First-principles data

- L12 Ni3Pt [Pm-3m, cubic], spin-paired calculation: LDA (remark: doubtful: it includes the strain energy of another functional's geometry) energy relative to the ferromagnetic start 13.35 meV per Ni atom